r²SCAN predicts that ordered Ge2.5Si0.5N4 (space group R-3m) (remark: doubtful) has a κ_L,c(300 K) of 50.99 W/mK.
PBEsol predicts that a (11-20)-oriented RbLiHgF6 surface (space group P312) (5.4-Å-thick slab) has a calculated smallest valence-to-conduction band gap at the same k-point of 0.789 eV.
AM05 gives InSbS (space group P2_1/m) an orientationally averaged effective hole mass (harmonic average) of 0.603 m0.
r²SCAN predicts that NiRuGe4 (space group I4/mcm) has an abs(C_Q) for Ru of 11.1 MHz, a highest-frequency Ru NQR line of 3.32 MHz, a principal component of the electric field gradient at the germanium site of 5.69 ×10²¹ V/m², an EFG asymmetry (Ge) of 0.59, an abs(C_Q) for Ge of 27.0 MHz and a highest-frequency Ge NQR line of 4.36 MHz.
r²SCAN predicts that Na2BO2(OH) (space group Pnma) has a band gap pressure coefficient of 99.5 meV/GPa, a calculated volume deformation potential of the band gap a_V of -5.01 eV, a calculated hydrostatic deformation potential of the lowest direct gap (dE/d ln V) of -5.01 eV and an incompressibility K of 50.4 GPa.
r2SCAN+rVV10 with HSE06 band edges predicts that S vacancy in Bi3SbS6 (space group P21/m) (site 2e at 0.75 0.25 0.2) (remark: further charges may be stable) has a (2+/0) transition level above the valence band of 1.16 eV and a (2+/0) transition level below the conduction band of 0.38 eV.
r2SCAN with HSE06 band edges predicts that Be_Si in clinobarylite (BaBe2Si2O7) (in the growth regime where the defect forms most readily) (remark: further charges may be stable) has a formation energy (E_F = E_g/2) of 0.48 eV.
r²SCAN gives La2YAg2 (space group P2_1/m) a L* of 83, an a* coordinate in CIELAB color space of 0.00, a CIE b* of 6 and a CIELAB chroma of 6.
r2SCAN+rVV10 gives AgGaTeS (space group Cc) a formation energy per atom of -0.43 eV per atom.
r²SCAN gives Sr2Au2Ge (space group C2/m) a real relative permittivity (n² − k²) at 633 nm of -3.7 and an absorptive part ε_2 of the complex permittivity for 633 nm light of 12.
HSE06 predicts that InAl2NP2 (space group Imm2) has a polycrystalline shear modulus in the Voigt-Reuss-Hill approximation of 54.99 GPa, a Hill Young's modulus E_H of 140.4 GPa, an isotropic Poisson ratio (VRH) of 0.277, a polycrystalline longitudinal sound velocity of 6.922 km/s, a polycrystalline shear wave velocity of 3.845 km/s and a Θ_D (elastic) of 484.6 K.
r2SCAN+rVV10 predicts that a MoSi2(001) (I4/mmm)/CaO(100) (Fm-3m) junction has a shortest interatomic distance across the interface of 1.71 angstrom and an interface dipole Δ of 2.70 eV.
r²SCAN predicts that Ni3CuN (space group Pm-3m) has a modulus of elasticity in shear of 81 GPa and an elastic modulus of 216 GPa.
r²SCAN predicts that YMg3Zn (space group P21/m) has a Fermi-level DOS projected onto Y 4d orbitals (per eV per Y atom) of 1.46 and a Fermi-level DOS projected onto Zn 3d orbitals (per eV per Zn atom) of 0.007.
r2SCAN with HSE06 band edges predicts that V_Y in orthorhombic perovskite YCoO3 (chemical potential limit: equilibrium with host decomposition phases) (remark: further charges may be stable) has a charge-state +1 formation energy (E_F at the VB maximum) of 1.99 eV and a charge-state -3 formation energy (E_F at the VB maximum) of 10.09 eV.
r2SCAN + spin-orbit coupling predicts that holes in Dy2O3 (space group Ia-3) (remark: The holes are so heavy that they may hop rather than move in bands, which the calculation assumes) has a thermoelectric power (TEP) at room temperature with doping of 1e+18 per cubic centimetre of 752 uV/K, a thermoelectric power (TEP) at room temperature with doping of 1e+19 per cubic centimetre of 553 uV/K, a thermoelectric power (TEP) at room temperature with doping of 1e+20 per cubic centimetre of 355 uV/K and a thermoelectric power (TEP) at room temperature with doping of 1e+21 per cubic centimetre of 159 uV/K.